According to DFT-PBEsol, Co2GaU2 [No. 127] has a cell volume of 162.9 Å³ and a number of atoms in the cell of 10.
At the r2SCANh level, wurtzite gallium nitride shows a cell volume (Z = 2) of 45.16 Å³.
According to DFT-PBEsol, AlGaPSb [No. 25] has a cell volume of 97.13 Å³ and a number of atoms in the cell of 4.
According to r2SCAN+U, AgCoF3 [No. 167] has a cell volume (hexagonal axes, Z = 6) of 376.8 Å³ and a volume per atom of 12.56 Å³.
At the rVV10 level, SnHgSe2 [R3m] shows a cell volume (hexagonal axes, Z = 3) of 380.6 Å³.
At the DFT-PBEsol level, β-nickel diarsenide shows a cell volume of 95.92 Å³, a number of formula units Z of 2 and a volume per atom of 15.99 Å³.
At the DFT-PBEsol level, B2FeW2 [No. 127] shows a cell volume of 102.9 Å³ and a number of atoms in the cell of 10.
At the DFT-PBEsol level, SrCu4Sn [F-43m] shows a cell volume (24 atoms) of 389.0 Å³ and a volume per atom of 16.21 Å³.